Compound	Symmetry	Case	Functional	Defect formation energy at the valence band maximum (q = +1) [eV]	Defect formation energy at the valence band maximum (q = 0) [eV]	Defect formation energy at the valence band maximum (q = -1) [eV]
SrB2S4	P21/c	F_S center, site 4e at 0.27 0.01 0.86, in the growth that favours it most	r2SCAN with HSE06 band edges	-0.46	1.99	3.58